Computed values

When LaCo13 (Fm-3c) is calculated with a learned potential, quasi-harmonic to first order, at constant pressure, without any electrons' part, on a structure that the potential relaxed and DFT didn't, the heat capacity at constant pressure at 300 K by a learned potential is 332 J/(mol K).
We ran r²SCAN on orthorhombic Sr2Ir3Ge5 (Ibam) and found that its energy above hull is 40 meV/atom, its cohesive energy is 5.04 eV/atom, its states at Fermi level is 0.37 per eV per atom, its unenhanced Sommerfeld coefficient is 8.8 mJ/(mol K²), its density is 9.76 g/cm³ and its formation energy with spin-orbit coupling is -0.598 eV/atom.
When CoPt3 (Pm-3m) (+1% uniaxial strain along [001], other dimensions held) is calculated with PBEsol+DMFT, the electronic heat capacity coefficient γ is 80.04 mJ/(mol K²).
When Si0.84B0.16O0.61N0.87 glass is calculated with r2SCAN+rVV10 (remark: a learned potential made the glass), the vibrational entropy at 300 K is 1.29 k_B per atom and the zero-point energy is 114 meV/atom.
We ran r²SCAN on tetragonal Hf2VAuC (P4/mmm) and found that its energy above hull is 46 meV/atom, its cohesive energy is 6.32 eV/atom, its states at Fermi level is 0.35 per eV per atom, its unenhanced Sommerfeld coefficient is 4.15 mJ/(mol K²), its density is 12.78 g/cm³ and its formation energy with spin-orbit coupling is -0.653 eV/atom.
When rhombohedral La4S3 (R-3m) is calculated with r2SCAN+rVV10, the energy above hull is 68 meV/atom, the cohesive energy is 5.78 eV/atom, the states at Fermi level is 0.46 per eV per atom, the unenhanced Sommerfeld coefficient is 7.56 mJ/(mol K²) and the density is 5.43 g/cm³.
We ran r²SCAN on monoclinic KNa2RhF8 (P2/m) and found that its energy above hull is 72 meV/atom, its cohesive energy is 3.58 eV/atom, its states at Fermi level is 0.38 per eV per atom, its unenhanced Sommerfeld coefficient is 10.8 mJ/(mol K²) and its density is 3.20 g/cm³.
When amorphous Zr61Ta33Nb6 oxide is calculated with r2SCAN+rVV10 (remark: a learned potential made the glass), the vibrational entropy at 300 K is 2.32 k_B per atom and the zero-point energy is 69.9 meV/atom.
When Ge22Sb39Se39 glass (at.%) is calculated with r2SCAN+rVV10 (remark: a learned potential made the glass), the vibrational entropy at 300 K is 5.23 k_B per atom and the zero-point energy is 23.2 meV/atom.
We ran r2SCAN, harmonic on MnNi3Ge2 (P63/mmc) and found that its ratio of the lowest phonon gap's upper edge to its lower (1 if there is no gap) by r2SCAN is 1, its zero-point energy by r2SCAN is 32.1 meV per atom and its vibrational entropy at 298 K by r2SCAN is 193.8 J/(mol K).
When hexagonal Ca5Pb9MnSi9O33 (P-6) is calculated with r2SCAN+U, the vibrational entropy (50 K) is 177 J/(mol K), the vibrational entropy (100 K) is 445 J/(mol K), the vibrational entropy (200 K) is 918 J/(mol K), the vibrational entropy (298 K) is 1294 J/(mol K), the vibrational entropy (600 K) is 2115 J/(mol K) and the vibrational entropy (1000 K) is 2793 J/(mol K).
When trigonal SrZrTeO6 (P-31c) is calculated with r²SCAN, the vibrational entropy (50 K) is 16.2 J/(mol K), the vibrational entropy (100 K) is 50.4 J/(mol K), the vibrational entropy (200 K) is 120.6 J/(mol K), the vibrational entropy (298 K) is 181.8 J/(mol K), the vibrational entropy (600 K) is 315.0 J/(mol K) and the vibrational entropy (1000 K) is 423.9 J/(mol K).
When triclinic LaNiC (P-1) is calculated with r²SCAN, the energy above hull is 52 meV/atom, the cohesive energy is 5.66 eV/atom, the states at Fermi level is 0.56 per eV per atom, the unenhanced Sommerfeld coefficient is 3.93 mJ/(mol K²) and the density is 6.58 g/cm³.
When hexagonal CaRu3B2 (P6/mmm) is calculated with r²SCAN, the energy above hull is 59 meV/atom, the cohesive energy is 5.85 eV/atom, the states at Fermi level is 0.66 per eV per atom, the unenhanced Sommerfeld coefficient is 9.36 mJ/(mol K²) and the density is 7.66 g/cm³.
We ran PET-OMAD-S (machine-learned potential) on cubic Ca3NF3 (Pm-3m) and found that its lowest optical phonon at the zone centre (negative if imaginary) is 147.5 cm⁻¹, its mean linear thermal expansion coefficient at 300 K is 13.01 10⁻⁶/K, its mean Grüneisen parameter at 300 K is 1.320, its heat capacity at constant pressure at 300 K is 154.56 J/(mol K) and its entropy at 298.15 K is 167.16 J/(mol K).
When tetragonal In3AlP4 (I-42m) is calculated with first-order quasi-harmonic phonons in HSE06 (with r2SCAN's k-mesh correction), the mean linear thermal expansion at 300 K by HSE06 is 4.3 10⁻⁶/K, the mean linear thermal expansion from 300 to 1000 K by HSE06 is 5.1 10⁻⁶/K, the mean Grüneisen parameter at 300 K by HSE06 is 0.64, the thermal pressure coefficient at 300 K by HSE06 is 0.96 MPa/K, the Reuss bulk modulus at 300 K by HSE06 is 72.9 GPa and the heat capacity at constant pressure at 300 K by HSE06 is 176.8 J/(mol K).
When rhombohedral CuRh3O6 (R3) is calculated with r2SCAN+U, the energy above hull is 75 meV/atom, the states at Fermi level is 0.19 per eV per atom, the unenhanced Sommerfeld coefficient is 4.4 mJ/(mol K²) and the density is 7.50 g/cm³.
We ran PBEsol+DMFT on Rh5Ni (P4/mmm) and found that its electronic heat capacity coefficient γ is 26.736 mJ/(mol K²).
When AgNiIn2Bi2 (F222) is calculated with PBEsol+DMFT, the electronic heat capacity coefficient γ is 8.340 mJ/(mol K²).
When tetragonal ZrPtCoZn (I-4m2) is calculated with PBEsol+DMFT, the electronic heat capacity coefficient γ is 24.920 mJ/(mol K²).
We ran r²SCAN on orthorhombic LaMn8P5 (Pmmn) and found that its energy above hull is 55 meV/atom, its cohesive energy is 4.01 eV/atom, its states at Fermi level is 0.50 per eV per atom, its unenhanced Sommerfeld coefficient is 16.7 mJ/(mol K²) and its density is 6.15 g/cm³.
When a thin film exposing the (001) face of Rh3Ni4 (film thickness ~12 Å, {100}-oriented with respect to the parent cubic axes, Ir in place of the outermost Rh) is calculated with PBEsol+DMFT, the electronic heat capacity coefficient γ is 47.250 mJ/(mol K²).
When monoclinic Cs2KSb2 (C2/c) is calculated with r2SCAN+rVV10, the energy above hull is 72 meV/atom, the cohesive energy is 2.15 eV/atom, the states at Fermi level is 0.28 per eV per atom, the unenhanced Sommerfeld coefficient is 3.35 mJ/(mol K²), the density is 3.82 g/cm³ and the formation energy with spin-orbit coupling is -0.548 eV/atom.
We ran r2SCAN+rVV10 on rhombohedral Y8BTe3Se3 (R-3m) and found that its energy above hull is 79 meV/atom, its cohesive energy is 5.28 eV/atom, its states at Fermi level is 0.53 per eV per atom, its unenhanced Sommerfeld coefficient is 18.9 mJ/(mol K²), its density is 5.43 g/cm³ and its formation energy with spin-orbit coupling is -1.497 eV/atom.